Formula; Symmetry; System; Functional; Remark; Result
monoclinic C15H13F; #9; S atom occupying a F lattice site, in equilibrium with the phases into which the crystal would decompose; r²SCAN+rVV10 with HSE06 band edges; -; "formation energy with Fermi level at valence band top (charge 0) 0.54 eV; formation energy with Fermi level at valence band top (charge -1) 2.96 eV"
hexagonal WMoSe2S2; #187; interstitial H atom, in the growth that favours it most; r²SCAN+rVV10 with HSE06 band edges; -; "formation energy with Fermi level at valence band top (charge +1) 0.84 eV; formation energy with Fermi level at valence band top (charge 0) 2.05 eV; formation energy with Fermi level at valence band top (charge -1) 3.70 eV"
monoclinic InSiSe3; #12; P atom occupying a Se lattice site, site 4i at 0.31 0 0.39, in the growth that favours it most; r²SCAN+rVV10 with HSE06 band edges; further charges may be stable; "formation energy with Fermi level at valence band top (charge +1) 0.87 eV; formation energy with Fermi level at valence band top (charge -1) 1.08 eV"
double perovskite La2MgPtO6; -; Sm atom occupying a La lattice site, in the growth that favours it most; r²SCAN with HSE06 band edges; further charges may be stable; formation energy with Fermi level at valence band top (charge 0) 0.15 eV
monoclinic Ag2CdSiTeSe3; #8; Li atom occupying a Cd lattice site, in the growth that favours it most; r²SCAN+rVV10 with HSE06 band edges; further charges may be stable; formation energy with Fermi level at valence band top (charge -1) 0.67 eV
cubic ordered Hg0.25Cd0.75S; #215; S antisite on the Cd site, in the growth that favours it most; r²SCAN+rVV10 with HSE06 band edges; further charges may be stable; formation energy with Fermi level at valence band top (charge -2) 4.99 eV
monoclinic K2AgAs3Se6; #14; Sn atom occupying an As lattice site, site 4e at 0.39 0.17 0.51, in the growth that favours it most; r²SCAN+rVV10 with HSE06 band edges; -; "formation energy with Fermi level at valence band top (charge +1) 0.60 eV; formation energy with Fermi level at valence band top (charge 0) 0.93 eV; formation energy with Fermi level at valence band top (charge -1) 1.63 eV"
perovskite SrHfS3; Pnma; S vacancy, site 4c at 0.48 0.25 0.59, in the growth that favours it most; r²SCAN with HSE06 band edges; further charges may be stable; "formation energy with Fermi level at valence band top (charge +2) -2.37 eV; formation energy with Fermi level at valence band top (charge +1) -0.07 eV; formation energy with Fermi level at valence band top (charge 0) 2.25 eV"
BaMg(CO3)2; R-3c; interstitial Ba, in the growth that favours it most; r²SCAN with HSE06 band edges; further charges may be stable; "formation energy with Fermi level at valence band top (charge +2) 0.23 eV; formation energy with Fermi level at valence band top (charge +1) 4.30 eV"
orthorhombic SrSnO3; #63; Sn antisite on the Sr site, in the growth that favours it most; r²SCAN with HSE06 band edges; -; "formation energy with Fermi level at valence band top (charge +2) -3.89 eV; formation energy with Fermi level at valence band top (charge +1) -1.42 eV; formation energy with Fermi level at valence band top (charge 0) 0.83 eV"
tetragonal NaLi3SiO4; #88; F atom occupying an O lattice site, site 16f at 0.05 0.42 0.7, in the growth that favours it most; r²SCAN with HSE06 band edges; -; "formation energy with Fermi level at valence band top (charge +1) -2.84 eV; formation energy with Fermi level at valence band top (charge 0) 2.58 eV; formation energy with Fermi level at valence band top (charge -1) 7.45 eV"
tetragonal Mg2HgCdS4; #121; Mg vacancy, in the growth that favours it most; r²SCAN with HSE06 band edges; further charges may be stable; "formation energy with Fermi level at valence band top (charge +4) 0.30 eV; formation energy with Fermi level at valence band top (charge +3) 0.40 eV; formation energy with Fermi level at valence band top (charge +2) 0.54 eV; formation energy with Fermi level at valence band top (charge 0) 2.44 eV; formation energy with Fermi level at valence band top (charge -1) 3.44 eV; formation energy with Fermi level at valence band top (charge -2) 4.89 eV"
monoclinic Ge2P2S6; #7; F atom occupying a S lattice site, site 2a at 0.48 0.45 0.28, in the growth that favours it most; r²SCAN+rVV10 with HSE06 band edges; further charges may be stable; "formation energy with Fermi level at valence band top (charge +1) -0.13 eV; formation energy with Fermi level at valence band top (charge -1) 2.46 eV"
orthorhombic SrCaMgSbAs; #36; C atom occupying a Sb lattice site, in the growth that favours it most; r²SCAN+rVV10 with HSE06 band edges; further charges may be stable; "formation energy with Fermi level at valence band top (charge +3) 3.38 eV; formation energy with Fermi level at valence band top (charge +2) 3.04 eV; formation energy with Fermi level at valence band top (charge +1) 3.16 eV; formation energy with Fermi level at valence band top (charge 0) 3.20 eV; formation energy with Fermi level at valence band top (charge -1) 3.96 eV"
scheelite-type ScVO4; I41/a; Zr on Sc's site, in the growth that favours it most; r²SCAN with HSE06 band edges; further charges may be stable; formation energy with Fermi level at valence band top (charge +1) -2.80 eV
triclinic Y4Zr3O12; #2; F atom occupying an O lattice site, site 2i at 0.31 0.07 0.94, in the growth that favours it most; r²SCAN with HSE06 band edges; -; "formation energy with Fermi level at valence band top (charge +1) -4.01 eV; formation energy with Fermi level at valence band top (charge 0) 0.97 eV; formation energy with Fermi level at valence band top (charge -1) 6.00 eV"